Simulation summary

r2SCAN+rVV10 run on Co1 N1 Sr2 in P4/mmm, No. 123 finished: energy of formation = -0.44 eV/atom